When a FeCo (110) (Pm-3m)/AlP (110) (F-43m) junction is calculated with r2SCAN+rVV10, the minimum atom–atom distance between film and substrate is 2.33 angstrom and the interface dipole potential is 0.626 eV.
We ran r2SCAN+rVV10 on a Ti2O (0001) (P-3m1)/LaCuO2 (01-12) (R-3m) junction and found that its minimum atom–atom distance between film and substrate is 1.95 angstrom and its interface dipole potential is 2.30 eV.
We ran r2SCAN+rVV10 on Pnma NiGe(101) on Fddd BaAu2P4(001) and found that its minimum atom–atom distance between film and substrate is 2.16 angstrom.
We ran r2SCAN+rVV10 on a SrMg (110) (Pm-3m)/ZnGeAs2 (101) (I-42d) junction and found that its minimum atom–atom distance between film and substrate is 2.72 angstrom and its interface dipole potential is -1.37 eV.
We ran r2SCAN+rVV10 on a CuI (100) (F-43m)/Si (100) (Fd-3m) junction and found that its minimum atom–atom distance between film and substrate is 2.26 angstrom and its interface dipole potential is 0.631 eV.
When a TiSi2 (001) (Fddd)/PbI2 (0001) (P63mc) [4H polytype] junction is calculated with r2SCAN+rVV10, the minimum atom–atom distance between film and substrate is 2.95 angstrom.
We ran r2SCAN+rVV10 on Fm-3m NiSi2(110) on R-3m Ba2NF(10-14) and found that its minimum atom–atom distance between film and substrate is 1.72 angstrom and its interface dipole potential is 3.29 eV.
We ran r2SCAN+rVV10 on a K (100) (Im-3m)/GeAsSe (001) (Pnna) junction and found that its minimum atom–atom distance between film and substrate is 3.22 angstrom and its interface dipole potential is -2.03 eV.
When an YNi2 (111) (Fd-3m)/C (111) (Fd-3m) junction is calculated with r2SCAN+rVV10, the minimum atom–atom distance between film and substrate is 2.08 angstrom.
When a TaN (100) (Fm-3m)/CdSe (10-10) (P63mc) junction is calculated with r2SCAN+rVV10, the minimum atom–atom distance between film and substrate is 2.67 angstrom and the interface dipole potential is -1.80 eV.
We ran r2SCAN+rVV10 on a ZnGeP2 (100) (I-42d)/SrBi2Ta2O9 (100) (Cmc21) junction and found that its minimum atom–atom distance between film and substrate is 1.80 angstrom and its interface dipole potential is -0.76 eV.
We ran r2SCAN+rVV10 on a NbN (10-10) (P-6m2)/CuAlO2 (01-12) (R-3m) junction and found that its minimum atom–atom distance between film and substrate is 2.00 angstrom and its interface dipole potential is 0.70 eV.
When Fd-3m LiGa(111) on I-42d SiO2(110) is calculated with r2SCAN+rVV10, the minimum atom–atom distance between film and substrate is 1.80 angstrom.
When Im-3m Nb(110) on P42/nmc ZrO2(001), fit 3 is calculated with r2SCAN+rVV10, the minimum atom–atom distance between film and substrate is 2.15 angstrom and the interface dipole potential is 0.482 eV.
We ran r2SCAN+rVV10 on a Pt (111) (Fm-3m)/La4Ti3O12 (0001) (R-3) junction and found that its minimum atom–atom distance between film and substrate is 2.38 angstrom and its interface dipole potential is 2.87 eV.
We ran r2SCAN+rVV10 on an Er (0001) (P63/mmc)/ZnSnSb2 (101) (I-42d) junction and found that its minimum atom–atom distance between film and substrate is 2.81 angstrom and its interface dipole potential is -1.03 eV.
We ran r2SCAN+rVV10 on a BiFeO3 (11-20) (R3c)/LiZnP (110) (F-43m) junction and found that its minimum atom–atom distance between film and substrate is 1.84 angstrom.
We ran r2SCAN+rVV10 on a HfSi (210) (Pnma)/Y2Si2O7 (110) (C2/m) junction and found that its minimum atom–atom distance between film and substrate is 2.19 angstrom and its interface dipole potential is 0.89 eV.
We ran r2SCAN+rVV10 on a Nb (110) (Im-3m)/Gd2O3 (110) (Ia-3) junction and found that its minimum atom–atom distance between film and substrate is 2.02 angstrom and its interface dipole potential is 3.11 eV.
We ran r2SCAN+rVV10 on Pm-3m Cu3Au(111) on C2/m CuNbO3(021) and found that its minimum atom–atom distance between film and substrate is 1.96 angstrom and its interface dipole potential is 0.12 eV.
When a WC (11-20) (P-6m2)/K2Se3 (110) (Cmc21) junction is calculated with r2SCAN+rVV10, the minimum atom–atom distance between film and substrate is 2.46 angstrom and the interface dipole potential is 0.45 eV.
When a NbB (010) (Cmcm)/MgO (100) (Fm-3m) junction is calculated with r2SCAN+rVV10, the minimum atom–atom distance between film and substrate is 2.44 angstrom and the interface dipole potential is 2.11 eV.
We ran r2SCAN+rVV10 on a WN (0001) (P-6m2)/MoS2 (0001) (R3m) junction and found that its minimum atom–atom distance between film and substrate is 2.35 angstrom and its interface dipole potential is 0.114 eV.
We ran r2SCAN+rVV10 on a W (110) (Im-3m)/SiGe (110) (F-43m) junction and found that its minimum atom–atom distance between film and substrate is 2.42 angstrom and its interface dipole potential is 0.23 eV.